DFT results

crystal & symmetry & case & functional & remark & result \\
\hline
cubic NaRhAs & P2$_1$3 & - & WC & - & enthalpy of formation -0.18 eV atom⁻¹ \\
orthorhombic BaIrO$_2$ & Cmcm & +2% biaxial strain in the (010) plane & HSE & - & calculated VBM–CBM gap 0.00 eV \\
orthorhombic lithium superoxide (LiO$_2$) & Pbca & - & r²SCAN & - & absolute value of eQV_zz/h at the oxygen nucleus 15.6 MHz; highest NQR transition frequency for O 4.24 MHz \\
V3FeRu4 & R-3m & - & r²SCAN & - & electric field gradient V$_{zz}$ at Fe 0.43 ×10²¹ V/m²; Fe quadrupolar asymmetry parameter η$_Q$ 0.00 \\
orthorhombic Rb$_2$TiP$_2$ & Ibam & - & HSE & - & calculated VBM–CBM gap 1.06 eV \\
monoclinic ordered Cd$_{0.5}$Zn$_{0.5}$Te & Cm & antisite tellurium on the zinc sublattice (TeZn), site 2a at 0.49 0 0.49 & r²SCAN+rVV10 with HSE06 band edges & - & 300 K emission peak width (FWHM) for capture of a VBM hole by the -1 charge state 0.43 eV \\
tetragonal PrBi$_2$O$_4$Br & P4/mmm & neutral antisite bromine on the bismuth sublattice (BrBi), 32-atom cell & GGA-PBEsol & - & average outward displacement of the defect's nearest neighbors 0.367 Å; maximum displacement of a host atom from its unrelaxed position 0.386 Å \\
tetragonal ScPaTi$_2$O$_8$ & I$\bar{4}$ & - & r²SCAN & - & electron effective mass m$_n$* (density of states) 24 m0; conduction-band effective DOS at 300 K 2.9e+21 per cm³; splitting between the lowest and second-lowest conduction bands 0.02 eV; effective hole mass 1.6 m0; valence-band density-of-states effective mass 4.0 m0; effective density of states in the valence band at 300 K 2e+20 per cm³ \\
cubic Zn$_2$Ge$_3$O$_8$ & P4$_3$32 & - & r²SCAN & - & pressure coefficient of the band gap dE_g/dP 41.1 meV/GPa; calculated band gap volume deformation potential -6.69 eV; calculated rate of change of the minimum vertical gap with the natural logarithm of volume -7.06 eV; K 163 GPa \\
rhombohedral Cs$_2$Sn(IO$_3$)$_6$ & R$\bar{3}$ & - & r²SCAN & - & static dielectric constant κ 10.0 \\
rhombohedral TiSn$_2$S$_3$Se$_3$ & R3 & - & HSE06+D3(BJ) & - & enthalpy of formation -0.76 eV atom⁻¹ \\
monoclinic CuAlTeS & Cc & - & r²SCAN & - & elastic constant C$_{44}$ 45.2 GPa; elastic constant C$_{55}$ 45.7 GPa; elastic constant C$_{66}$ 21.5 GPa; elastic constant C$_{15}$ -1.8 GPa; elastic constant C$_{25}$ 0.8 GPa; elastic constant C$_{35}$ -1.7 GPa \\
orthorhombic In$_4$HgSe$_3$ & Pmn2$_1$ & - & HSE & doubtful: it includes the strain energy of another functional's geometry & enthalpy of formation -0.39 eV atom⁻¹ \\
cubic La$_3$Sb & Pm$\bar{3}$m & - & HSE & - & N(E) within ~0.4 eV of E$_F$ 0.959 states/eV per atom \\
BiCoSe & P213 & Se vacancy, in the growth that favours it most & r²SCAN with HSE06 band edges & - & ΔE$_f$(q = 0) with the Fermi energy at the VBM 2.28 eV \\
amorphous (Ta$_2$O$_5$)$_{0.76}$(Nb$_2$O$_5$)$_{0.24}$ & - & - & r²SCAN+rVV10 & a learned potential made the glass; this method failed its lab check; its conductivities tend to be low & thermal conductivity (Allen-Feldman, 300 K) 0.691 W m⁻¹ K⁻¹; heat diffusivity at 300 K 0.322 mm²/s \\